Within r²SCAN, Ta2WRh9 in No. 123 is found to have a permittivity at 633 nm (ε1) of 13 and a permittivity at 633 nm (ε2) of 44.